According to r2SCAN shifted to the HSE06 gap, Ba3BN3 (space group P4/mmm) has a refractive index at 589 nm (across c) of 2.13 and a refractive index at 589 nm (along c) of 2.95.